DFT results

1. elpasolite Cs2KScCl6 [Fm-3m, cubic]: an optimally tuned hybrid (PBE-based) tuned percentage of short-range HF exchange 46.8 %, spread Ω of the Wannier function used in the optimal tuning 6.23 Å²